Computed values

Calculations on TiNiAl [P63/mmc] with DFT (r2SCAN) yield a volume of the conventional unit cell (Z = 2) of 82.21 Å³.
Calculations on Cr3Si-type Nb3Al with PW91 yield a volume of the conventional unit cell (Z = 2) of 140.2 Å³.